Computed values

Compound; Space group; Method; Cell volume (8 atoms) [Å³]
monoclinic AlW7; P2/m; DFT (PBEsol); 124.5